Calculated properties

With DFT (PBEsol), we obtain for Sc2GaAlN4 (space group Cm) a D<sub>calc</sub> of 4.975 g/cc, a nearest-neighbor distance averaged over all atoms of 2.106 Å, an a of 10.13 Å, a b-axis lattice constant of 3.056 Å, a lattice parameter c of 5.302 Å and an angle between the a and c axes of the conventional cell of 99.18 deg.
With r²SCAN+U, we obtain for Ca<sub>2</sub>Fe<sub>3</sub>MnO<sub>12</sub>Sr<sub>2</sub> (space group Pm) a D<sub>calc</sub> of 5.05 g/cc.
With r2SCAN meta-GGA, we obtain for Ni<sub>3</sub>Te<sub>2</sub> (space group Cmcm) a D<sub>calc</sub> of 8.763 g/cc, a nearest-neighbor distance averaged over all atoms of 2.543 Å, an a of 3.750 Å, a b-axis lattice constant of 12.32 Å, a lattice parameter c of 7.073 Å and an average distance from the Ni site to its first coordination shell of 2.711 Å.
With r2SCAN meta-GGA, we obtain for BLuO<sub>3</sub> (space group C2/c) a D<sub>calc</sub> of 6.76 g/cc, an energy relative to competing phases of 22 meV/atom and a cohesive energy E<sub>c</sub> of 7.12 eV per atom. When BLuO3 (phase not stated) is measured, the density is 6.9 g/cm³.
Calculations on Cs3Sm7Te12 (space group Pmn21) with HSEsol yield a D<sub>calc</sub> of 5.75 g/cc and an energy relative to competing phases of 9 meV/atom.
With r²SCAN+rVV10, we obtain for GeTi<sub>3</sub> (space group Cmcm) (spin-paired calculation) a D<sub>calc</sub> of 5.46 g/cc, a cohesive energy E<sub>c</sub> of 5.17 eV per atom and a Fermi-level density of states of 0.694 per eV per atom.
With r²SCAN+U, we obtain for CrO<sub>6</sub>Sr<sub>2</sub>Tc (space group R-3) a D<sub>calc</sub> of 5.90 g/cc, an energy relative to competing phases of -44 meV/atom and a Fermi-level density of states of 0.29 per eV per atom.
Calculations on a-GeAsSe (atomic ratio Ge:As:Se = 7:21:72) with a learned potential yield a mass density ρ<sub>m</sub> of 4.144 g/cc, a number density of atoms of 32.124 atoms/nm³ and a ⟨r⟩ of 2.354.
Calculations on Al<sub>3</sub>Pu (space group R-3m) with r2SCAN meta-GGA yield a D<sub>calc</sub> of 7.01 g/cc. As measured, Al3Pu (hexagonal, P63/mmc) has a density of 6.894 g/cm³ (form stable below 1188 K, X-ray density).
Calculations on In2C (space group Pma2) with r2SCAN meta-GGA yield a D<sub>calc</sub> of 6.39 g/cc, a cohesive energy E<sub>c</sub> of 4.12 eV per atom and a Fermi-level density of states of 0.31 per eV per atom.
With r2SCAN meta-GGA, we obtain for GeO<sub>3</sub>Sr (space group I4<sub>1</sub>/a) a D<sub>calc</sub> of 5.15 g/cc, an energy relative to competing phases of 71 meV/atom and a cohesive energy E<sub>c</sub> of 5.29 eV per atom. Experimentally, GeO3Sr (triclinic, P-1) has a density of 4.47 g/cm³ (direct density measurement).
Calculations on Au<sub>2</sub>F<sub>6</sub>O<sub>2</sub> (space group I4<sub>1</sub>/a) with r²SCAN+rVV10 yield a D<sub>calc</sub> of 5.55 g/cc, an energy relative to competing phases of 46 meV/atom, a cohesive energy E<sub>c</sub> of 2.75 eV per atom and a Fermi-level density of states of 0.18 per eV per atom.
With r2SCAN meta-GGA, we obtain for amorphous ZrMgTa alloy (atomic ratio Zr:Mg:Ta = 43:40:17) (remark: a learned potential made the glass) a material density of 6.030 g/cc, a ⟨CN⟩ of 12.211, an avg. bond length of 3.137 Å and a ΔE<sub>form</sub> of 0.186 eV per atom.
With r²SCAN+rVV10, we obtain for MoO<sub>10</sub>TiV<sub>2</sub> (space group P2<sub>1</sub>) a D<sub>calc</sub> of 3.23 g/cc, an energy relative to competing phases of 25 meV/atom and a cohesive energy E<sub>c</sub> of 6.07 eV per atom.
With r²SCAN+rVV10, we obtain for WSbI (space group P63mc) a D<sub>calc</sub> of 9.43 g/cc, an energy relative to competing phases of 580 meV/atom and a cohesive energy E<sub>c</sub> of 3.80 eV per atom.
Calculations on a-Al<sub>18.1</sub>Mg<sub>11.7</sub>Hf<sub>5.6</sub>Si<sub>4.8</sub>O<sub>59.8</sub> with r²SCAN+rVV10 (remark: a learned potential made the glass) yield a material density of 4.163 g/cc, a modulus of elasticity in tension of 132.267 GPa, a ⟨CN_cation⟩ of 4.780, an avg. bond length of 1.905 Å and a ΔE<sub>form</sub> of -3.205 eV per atom.
Calculations on a-AsSbSeS (atomic ratio As:Sb:Se:S = 13:20:56:11) with r²SCAN+rVV10 (remark: a learned potential made the glass) yield a material density of 4.67 g/cc.
Calculations on FeKO<sub>4</sub>Pt (space group P2/c) with r²SCAN+U yield a D<sub>calc</sub> of 5.72 g/cc and an energy relative to competing phases of -16 meV/atom.
Calculations on Lu3MgCo2 (space group P4/mmm) with r2SCAN meta-GGA yield a D<sub>calc</sub> of 8.93 g/cc, an energy relative to competing phases of -1 meV/atom, a cohesive energy E<sub>c</sub> of 4.19 eV per atom and a Fermi-level density of states of 0.41 per eV per atom.
With r²SCAN+rVV10, we obtain for a-Ta<sub>26.9</sub>Pb<sub>3</sub>O<sub>70.1</sub> (remark: a learned potential made the glass) a material density of 7.52 g/cc.
Calculations on F<sub>6</sub>Rb<sub>2</sub>U (space group Cmcm) with r²SCAN+U yield a D<sub>calc</sub> of 5.45 g/cc.
With r²SCAN+rVV10, we obtain for a-Zr<sub>24.3</sub>Si<sub>7.1</sub>Al<sub>2.4</sub>O<sub>66.3</sub> (remark: a learned potential made the glass) a material density of 4.74 g/cc.
With r²SCAN+rVV10, we obtain for a-Zr<sub>15.7</sub>Hf<sub>13.5</sub>Mg<sub>7.3</sub>O<sub>59</sub>N<sub>4.4</sub> (remark: a learned potential made the glass) a material density of 6.753 g/cc, a modulus of elasticity in tension of 148.785 GPa, a ⟨CN_cation⟩ of 6.019, an avg. bond length of 2.105 Å and a ΔE<sub>form</sub> of -3.424 eV per atom.
With r2SCAN meta-GGA, we obtain for IrMg<sub>2</sub>NiO<sub>6</sub> (space group P2<sub>1</sub>/c) a D<sub>calc</sub> of 6.73 g/cc, an energy relative to competing phases of 89 meV/atom, a cohesive energy E<sub>c</sub> of 4.93 eV per atom and a Fermi-level density of states of 0.05 per eV per atom.
With r2SCAN meta-GGA, we obtain for amorphous CoNbTaCr alloy (atomic ratio Co:Nb:Ta:Cr = 71:14:9:6) (remark: a learned potential made the glass) a material density of 9.852 g/cc, a ⟨CN⟩ of 12.5, an avg. bond length of 2.616 Å and a ΔE<sub>form</sub> of 0.0952 eV per atom.
With r2SCAN meta-GGA, we obtain for Sc8Zr2In (space group C2/m) a D<sub>calc</sub> of 4.13 g/cc.
Calculations on a-Zr<sub>22</sub>Hf<sub>13.5</sub>O<sub>51.6</sub>N<sub>12.9</sub> with r²SCAN+rVV10 (remark: a learned potential made the glass) yield a material density of 7.162 g/cc, a modulus of elasticity in tension of 145 GPa, a ⟨CN_cation⟩ of 6.23, an avg. bond length of 2.135 Å and a ΔE<sub>form</sub> of -3.25 eV per atom.
Calculations on S<sub>4</sub>SnSr<sub>3</sub> (space group R3m) with r²SCAN+rVV10 yield a D<sub>calc</sub> of 3.92 g/cc, an energy relative to competing phases of 6 meV/atom and a cohesive energy E<sub>c</sub> of 4.70 eV per atom.
With r2SCAN meta-GGA, we obtain for IrSnTi<sub>6</sub> (space group Pm-3) a D<sub>calc</sub> of 7.46 g/cc.
With r²SCAN+rVV10, we obtain for a-GeTeSe (atomic ratio Ge:Te:Se = 11:8:81) (remark: a learned potential made the glass) a material density of 4.40 g/cc.
With r²SCAN+D3(BJ), we obtain for S<sub>6</sub>Te<sub>2</sub>TiW<sub>3</sub> (space group P3m1) a D<sub>calc</sub> of 7.259 g/cc, a nearest-neighbor distance averaged over all atoms of 2.469 Å, an a of 3.291 Å, a lattice parameter c of 25.53 Å and a mean W-site bond distance (CN = 6) of 2.516 Å.
Calculations on HfN<sub>6</sub>Sc<sub>5</sub> (space group C2/m) with r2SCAN meta-GGA yield a D<sub>calc</sub> of 5.93 g/cc, an energy relative to competing phases of -12 meV/atom, a cohesive energy E<sub>c</sub> of 6.80 eV per atom and a Fermi-level density of states of 0.13 per eV per atom.